At the rev-vdW-DF2 level, monoclinic Ag2TiBr6 (C2/m) shows a net magnetic moment of 0.00 μB/formula unit. According to PBE, cubic CoNiSi (F-43m) (remark: another spin order may be lower) has a total magnetic moment of 1.35 μB/formula unit. According to r2SCAN+rVV10, tetragonal HfTiSb (I4/mmm) has a total spin moment per formula unit of 0.1 μB. According to r²SCAN, orthorhombic Ca2NpO4 (Pbam) has a total spin moment of 0.00 μB/formula unit. According to PBEsol, MnCo2Sn3 (Cmmm) (remark: other calculations of this phase find no net moment) has a magnetic moment per formula unit of 3.16 μB. At the r2SCAN+rVV10 level, cubic Mg7Hg24RhSe32 (P-43m) shows a total spin moment per formula unit of 0.00 μB. At the r²SCAN level, Ba3RuO7 (P4/mbm) shows a total spin moment of 0.00 μB per formula unit. At the r2SCAN+rVV10 level, trigonal NaBiF4 (P3) shows a magnetic moment of 0.00 μB per formula unit. At the r2SCAN+rVV10 level, orthorhombic RbFeSe2 (Immm) shows a magnetic moment of 0.00 μB/formula unit. At the HSE06 level, monoclinic MnF3 (C2/c) shows a net moment of 0.00 μB/formula unit. At the r2SCAN+rVV10 level, stannite Cu2HgSiTe4 (I-42m) shows a magnetic moment of 0.00 μB/formula unit. According to r²SCAN, MgBeO2 (P3121) has a total spin moment of 0.00 μB/formula unit. At the PBE+U level, rhombohedral Cs2CuCo3F12 (R-3m) (remark: another spin order may be lower) shows a magnetic moment of 12.01 μB per formula unit. According to r2SCAN+U, orthorhombic Cu5ZnPt2O8 (Immm) (remark: the magnetic order is undecided) has a net magnetic moment of 1.00 μB/formula unit. At the vdW-DF-cx level, tetragonal KVF2Cl2 (P4/mmm) (remark: another spin order may be lower) shows a magnetic moment of 2.00 μB per formula unit. According to r²SCAN, triclinic YScCuS2Te2O14 (P1) (remark: another spin order may be lower) has a net magnetic moment of 1.00 μB per formula unit.